HISS predicts that RbKTl2Ag4Te4 (C2/m) has a unit cell volume of 771.4 Å³ and a number of formula units Z of 2.

DFT-r2SCAN predicts that Na2Cu3O4 (Immm) has a unit cell volume of 197.8 Å³ and a number of atoms in the cell of 18.

r2SCAN+rVV10 predicts that C11H11CuNO7 (P-1) has a unit cell volume (62 atoms) of 568.5 Å³ and a volume per atom of 9.170 Å³.

HSE06+D3(BJ) gives TiWS2Se2 (P-3m1) a unit cell volume (Z = 2) of 222.0 Å³ and a volume per atom of 18.50 Å³.

DFT-PBE gives AgAsS2 (Pc) a unit cell volume (8 atoms) of 172.2 Å³ and a volume per atom of 21.52 Å³.

DFT-r2SCAN predicts that NbMo5N3 (P3m1) has a unit cell volume of 109.8 Å³ and a number of atoms in the cell of 9.

r2SCAN+rVV10 gives full-Heusler Na2TlSb a unit cell volume of 419.8 Å³, a number of atoms in the cell of 16 and a volume per atom of 26.24 Å³.

DFT (LDA) predicts that InTe (R3m) has a unit cell volume (hexagonal axes, Z = 6) of 410.9 Å³.

DFT-PBEsol predicts that ScAlCO (R-3m) has a unit cell volume (hexagonal axes, 24 atoms) of 275.8 Å³.

GAM predicts that Ru2CuAl (Fm-3m) has a unit cell volume of 213.7 Å³ and a number of atoms in the cell of 16.

r2SCAN+U gives K3Ni2TaO6 (C2/m) a unit cell volume of 305.8 Å³ and a number of formula units Z of 2.

DFT-r2SCAN predicts that plutonium disulfide (PuS2) (P4/nmm) has a unit cell volume (6 atoms) of 123.7 Å³.

DFT-r2SCAN gives Mn3O2Te (Ibam) a unit cell volume of 405.8 Å³ and a number of formula units Z of 4.

PET-OMat-S (machine-learned potential) gives Ba3LaAg4 (P4/mmm) a unit cell volume (Z = 1) of 266.7 Å³.

DFT-r2SCAN predicts that DyCoRu2B2 (Cmmm) has a unit cell volume of 148.8 Å³, a number of atoms in the cell of 12 and a volume per atom of 12.40 Å³.

HSE12 predicts that Au3Ag2 (Immm) has a unit cell volume (10 atoms) of 175.7 Å³ and a volume per atom of 17.57 Å³.

r2SCAN+rVV10 predicts that PbLa2I2 (P-3m1) has a unit cell volume (Z = 1) of 203.0 Å³.

PET-MAD-S 1.6 (machine-learned potential) predicts that cubic perovskite barium metatitanate has a unit cell volume (Z = 1) of 63.70 Å³.

rVV10 gives spinel trinickel tetrasulfide a unit cell volume of 870.2 Å³ and a number of formula units Z of 8.

r2SCAN+rVV10 predicts that LaBiThSe2 (Pnma) has a unit cell volume (20 atoms) of 589.0 Å³.

SevenNet-l3i5+D3(BJ) (machine-learned potential) gives ordered Cs0.5Li0.5Ta0.5Nb0.5O3 (R3m) a unit cell volume (hexagonal axes, 30 atoms) of 410.8 Å³.

DFT-r2SCAN gives Pa2IrAs (R-3m) a unit cell volume (hexagonal axes) of 284.3 Å³, a number of formula units Z of 3 and a volume per atom of 23.69 Å³.

DFT-PBEsol predicts that Rh2NiPtGe2 (P-4m2) has a unit cell volume (6 atoms) of 89.84 Å³.

MACE-MPA-0 (machine-learned potential) predicts that Cr8Ru (I4/mmm) has a unit cell volume (Z = 2) of 216.8 Å³.